{"formula": "C3CrMoW", "sg": "P-6, #174", "xc": "vdW-DF3-opt2", "calculated band gap E_g [eV]": 0.00}
{"formula": "amorphous Zn34.2Si6.4Ga5O54.4", "xc": "DFT (r2SCAN)", "remark": "a learned potential made the glass", "zero-frequency dielectric constant": 11.146}